Calculated properties

1. La4Co3O10 (space group P21/c): hybrid DFT (HSE06) highest Co on-site moment magnitude within atom-centered spheres 2.24 μB